DFT results

With PBEsol+DMFT, we obtain for Nb2MoPt (P4/mmm) a γ of 10.604 mJ/(mol K²).
With DFT (r2SCAN), we obtain for eta-MgZn$_2$ a molar heat capacity at constant volume at 50 K of 21.9 J/(mol K), a molar heat capacity at constant volume at 100 K of 49.5 J/(mol K), a molar heat capacity at constant volume at 200 K of 66.6 J/(mol K), a molar heat capacity at constant volume at 298 K of 71.1 J/(mol K), a molar heat capacity at constant volume at 600 K of 73.8 J/(mol K) and a molar heat capacity at constant volume at 1000 K of 74.4 J/(mol K). Experiment gives it a heat capacity of 74.1 J/(mol K) (298 K).
With PBEsol+DMFT, we obtain for SrIrRh (Imma) a γ of 8.169 mJ/(mol K²).
With PBEsol+DMFT, we obtain for orthorhombic Mo1 N3 V1 Zr1 (Imm2, orthorhombic) a γ of 10.818 mJ/(mol K²).